[DFT (PBEsol)] TaIrBa₂O₆ (Fm3̄m): unit-cell volume (40 atoms) = 523.2 Å³
[hybrid DFT (HSE06)] ordered Zn₀.₅Cd₀.₂₅Hg₀.₂₅Te₀.₅Se₀.₅ (C2): unit-cell volume (16 atoms) = 462.7 Å³, volume per atom = 28.92 Å³
[DFT (r2SCAN)] InCuCoNb (F4̄3m): unit-cell volume (16 atoms) = 237.1 Å³, volume per atom = 14.82 Å³
[r2SCAN+rVV10] Sc₂KF₇ (Cmmm): unit-cell volume = 276.0 Å³, number of formula units Z = 2
[PET-OMAD-S (machine-learned potential)] chalcopyrite magnesium silicon nitride: unit-cell volume (Z = 4) = 170.3 Å³
[r2SCAN+rVV10] Sn₂CaO₃ (Pnma): unit-cell volume (Z = 4) = 429.8 Å³, volume per atom = 17.91 Å³
[DFT (r2SCAN)] Sn₂ZnMgO₆ (R3): unit-cell volume (hexagonal axes) = 340.4 Å³, number of formula units Z = 3
[r2SCAN+rVV10] Ni₂Mo (Fd3̄m): unit-cell volume = 284.1 Å³, number of formula units Z = 8